Calculated properties

Calculations on TlCr2SnO8 (C2/m) with r2SCAN+U yield a net magnetic moment of 0.08 μB/atom.